Computed values

DFT-PBEsol predicts that MgRuPdIn (space group F-43m) has a V/N of 15.8 Å3/atom. hybrid DFT (HSE06) gives C$_{16}$H$_{40}$CuN$_{14}$ (space group I4/m) a calculated lowest direct bandgap of 3.22 eV. DFT (r2SCAN) gives Sc$_4$Nb$_4$SnGe$_3$ (space group I4mm) a DOS within ~0.4 eV of E$_F$ of 0.728 states/eV per atom and a highest Γ-point phonon frequency of the simulation cell of 263.1 cm-1. DFT (r2SCAN) predicts that double perovskite Sr$_2$AlNbO$_6$ has a crystal density of 5.50 g/cm³, an energy relative to the most stable decomposition products of -48 meV/atom and a cohesion energy of 6.36 eV per atom. r2SCAN+rVV10 predicts that DyAgTe$_2$ (space group P-42$_1$m) has an in-plane (ab) electron effective mass of 0.72 m₀ and an electron m* (∥ c) of 0.29 m₀. r2SCAN shifted to the HSE06 gap predicts that Ag2MnSnS4 (space group Pmn21) has a n$_a$(589 nm) of 2.66, a refractive index along the b axis at 589 nm of 2.76 and an index of refraction along c at a wavelength of 589 nm of 2.80. DFT (r2SCAN) predicts that Y2Ge2O7 (space group P43212) has a first-neighbor distance r(Ge–O) of 1.74 Å and a first-neighbor distance r(Y–O) of 2.22 Å. DFT (r2SCAN) predicts that Y$_4$GaSbN (space group Cmcm) has a total spin magnetization with SOC of 0.52 μB per formula unit. r2SCAN+U predicts that TiRuF6 (space group R-3) has an EFG tensor eigenvalue V$_{zz}$ for Ti of -0.85 ×10²¹ V/m², an asymmetry parameter η of the Ti EFG tensor of 0.00, an abs(C$_Q$) for Ti of 5.05 MHz, a max. NQR freq. (Ti) of 1.08 MHz, an EFG tensor eigenvalue V$_{zz}$ for Ru of 1.19 ×10²¹ V/m² and an asymmetry parameter η of the Ru EFG tensor of 0.00. PET-OMAD-S (machine-learned potential) gives TiNb$_2$B$_6$ (space group R-3m) (remark: without LO-TO splitting) a highest phonon wavenumber at q = 0 (without LO–TO splitting) of 827 cm-1. DFT (r2SCAN) gives Ru$_5$AlGe$_4$ (space group P4/mmm) an imaginary dielectric function ε$_2$ (interband only) at 3 eV of 16 and an imaginary dielectric function ε$_2$ (interband only) at 5 eV of 6.8. r2SCAN+U gives Na$_3$CoO$_4$ (space group Fmm2) a m$_e$* (DOS) of 6.7 m₀, a conduction band effective density of states N$_c$ at room temperature of 4.3e+20 per cm³, a spacing of the two lowest conduction bands in the spin channel of the CBM of 0.15 eV, a hole effective mass m$_p$* of 8.8 m₀, a density of states effective mass of holes of 9.9 m₀ and an effective density of states in the valence band at room temperature of 7.8e+20 per cm³.